Simulation summary

Task: estimate the r2SCAN result for tetragonal AlFeCo$_2$ [#123].
Answer: modulus of rigidity (G) 120 GPa, elastic modulus 300 GPa, Poisson's ratio 0.25, ρ 7.30 g/cc, incompressibility K 199 GPa and universal elastic anisotropy index 0.45

Q: What does r2SCAN give for tetragonal AlLaCa$_2$N [#123]?
A: The modulus of rigidity (G) is 37.8 GPa, the elastic modulus is 93.4 GPa, the Poisson's ratio is 0.24, the ρ is 3.53 g/cc, the incompressibility K is 58.1 GPa and the universal elastic anisotropy index is 0.11.

Task: estimate the r²SCAN+U result for monoclinic In$_7$Cu$_{16}$BO$_{32}$ [#5].
Answer: modulus of rigidity (G) 56 GPa and elastic modulus 150 GPa

Task: estimate the r²SCAN+U result for tetragonal V$_2$HfO$_6$ [#136].
Answer: modulus of rigidity (G) 116 GPa and elastic modulus 300 GPa

Q: What does r²SCAN+U+rVV10 give for monoclinic NiO$_2$H [#8]?
A: The modulus of rigidity (G) is 51 GPa and the elastic modulus is 133 GPa.

Task: estimate the r²SCAN+rVV10 result for orthorhombic BaS$_3$ [#18].
Answer: modulus of rigidity (G) 21.2 GPa, elastic modulus 53.0 GPa, Poisson's ratio 0.25, ρ 3.66 g/cc, incompressibility K 35.3 GPa and universal elastic anisotropy index 0.24
In the lab, BaS3 (P-421m) shows a density of 3.94 g/cm³ (single crystal, X-ray density, X-ray diffraction).

Task: estimate the r2SCAN result for tetragonal InNbPd$_2$ [#123].
Answer: modulus of rigidity (G) 57.2 GPa, elastic modulus 154 GPa, Poisson's ratio 0.34, ρ 10.4 g/cc, incompressibility K 165 GPa and universal elastic anisotropy index 0.66

Task: estimate the r²SCAN+rVV10 result for tetragonal SnMg$_2$SiAs$_4$ [#82].
Answer: modulus of rigidity (G) 27.9 GPa, elastic modulus 72.6 GPa, Poisson's ratio 0.30, ρ 4.07 g/cc, incompressibility K 60.5 GPa and universal elastic anisotropy index 0.86

Task: estimate the r²SCAN+rVV10 result for C24H22Na2O12P4 [P-1].
Answer: modulus of rigidity (G) 10.4 GPa, elastic modulus 27.8 GPa, Poisson's ratio 0.34, ρ 1.81 g/cc, incompressibility K 23.3 GPa and universal elastic anisotropy index 4.9

Task: estimate the r2SCAN result for tetragonal Nb$_4$LaO$_6$ [#123].
Answer: modulus of rigidity (G) 115 GPa and elastic modulus 293 GPa

Q: What does r2SCAN give for tetragonal InYLa$_6$ [#123]?
A: The modulus of rigidity (G) is 18.8 GPa, the elastic modulus is 46.5 GPa, the Poisson's ratio is 0.24, the ρ is 6.14 g/cc, the incompressibility K is 29.3 GPa and the universal elastic anisotropy index is 0.59.

Q: What does r2SCAN give for orthorhombic AlNi$_2$Ca$_2$ [#71]?
A: The modulus of rigidity (G) is 30.7 GPa, the elastic modulus is 77.9 GPa, the Poisson's ratio is 0.27, the ρ is 3.79 g/cc, the incompressibility K is 55.2 GPa and the universal elastic anisotropy index is 0.24.

Q: What does r2SCAN give for tetragonal Al$_4$GaAg$_3$Ba$_2$ [#115]?
A: The modulus of rigidity (G) is 24.4 GPa, the elastic modulus is 63.8 GPa, the Poisson's ratio is 0.31, the ρ is 5.49 g/cc, the incompressibility K is 55.8 GPa and the universal elastic anisotropy index is 0.73.

Task: estimate the r2SCAN result for AgZnIn4 [P4/mmm].
Answer: modulus of rigidity (G) 18.2 GPa, elastic modulus 49.1 GPa, Poisson's ratio 0.35, ρ 7.40 g/cc, incompressibility K 53.0 GPa and universal elastic anisotropy index 0.13

Q: What does r²SCAN+rVV10 give for triclinic Tl$_4$Si$_2$Te$_5$Se [#2]?
A: The modulus of rigidity (G) is 12 GPa and the elastic modulus is 31 GPa.

Q: What does r2SCAN give for Rb6BaBi4Hf4O18 [P2/m]?
A: The modulus of rigidity (G) is 30 GPa and the elastic modulus is 74 GPa.

Q: What does r2SCAN give for tetragonal GaAu$_4$Y$_5$ [#123]?
A: The modulus of rigidity (G) is 35.2 GPa, the elastic modulus is 93.3 GPa, the Poisson's ratio is 0.32, the ρ is 9.40 g/cc, the incompressibility K is 88.5 GPa and the universal elastic anisotropy index is 0.06.

Task: estimate the r2SCAN result for tetragonal Nb$_3$Mg$_4$Y [#123].
Answer: modulus of rigidity (G) 34 GPa and elastic modulus 84 GPa

Task: estimate the r²SCAN+rVV10 result for orthorhombic Cd$_2$SrAs$_2$ [#62].
Answer: modulus of rigidity (G) 17 GPa and elastic modulus 46 GPa

Task: estimate the r2SCAN result for monoclinic NaCs$_2$AsO$_4$ [#11].
Answer: modulus of rigidity (G) 16.8 GPa, elastic modulus 43.6 GPa, Poisson's ratio 0.30, ρ 4.60 g/cc, incompressibility K 36.3 GPa and universal elastic anisotropy index 1.2

Task: estimate the r2SCAN result for monoclinic NbLi$_3$O$_4$ [#13].
Answer: modulus of rigidity (G) 59.0 GPa, elastic modulus 148 GPa, Poisson's ratio 0.25, ρ 3.97 g/cc, incompressibility K 98.6 GPa and universal elastic anisotropy index 1.7

Q: What does r2SCAN give for rhombohedral VSnS$_2$ [#166]?
A: The modulus of rigidity (G) is 25.8 GPa, the elastic modulus is 68.1 GPa, the Poisson's ratio is 0.32, the ρ is 4.70 g/cc, the incompressibility K is 59.9 GPa and the universal elastic anisotropy index is 2.2.

Q: What does r²SCAN+rVV10 give for trigonal BiS [#164]?
A: The modulus of rigidity (G) is 18.2 GPa, the elastic modulus is 46.7 GPa, the Poisson's ratio is 0.28, the ρ is 7.25 g/cc, the incompressibility K is 30.0 GPa and the universal elastic anisotropy index is 2.3.
As measured, BiS (phase not stated) has a density of 7.7 g/cm³.

Task: estimate the r2SCAN result for isokite (CaMgPO$_4$F).
Answer: modulus of rigidity (G) 46.2 GPa, elastic modulus 121 GPa, Poisson's ratio 0.30, ρ 3.26 g/cc, incompressibility K 99.5 GPa and universal elastic anisotropy index 2.7
Experimentally, it has a density of 3.24 g/cm³ (isokite).